Computed values

rev-vdW-DF2 predicts that Co₂S₂Tl [I4/mmm] (remark: other calculations of this phase find no net moment) has a total magnetic moment of 1.70 μB/formula unit.
r²SCAN gives Pd₂Ta [Immm] a magnetic moment of 0.00 μB per formula unit.
r²SCAN predicts that Y4Ag4O9 [R3m] has a magnetic moment per formula unit of 1.97 μB.
r²SCAN gives europium digermanide (EuGe₂) [P6/mmm] (remark: another spin order may be lower) a net magnetic moment of 6.97 μB/formula unit.
r2SCAN+rVV10 predicts that Mn3Se2S [P63/mmc] has a M_tot of 0.00 μB per formula unit.
HSE gives Cr₃Se₈Te [P3̄m1] (remark: another spin order may be lower) a magnetic moment of 6.90 μB/formula unit.
r2SCAN+U gives Cs2SrNiF6 [Fm-3m] a M_tot of 0.00 μB per formula unit.
r²SCAN predicts that beryllium molybdate (BeMoO₄) [P3₁21] has a magnetic moment per formula unit of 0.00 μB.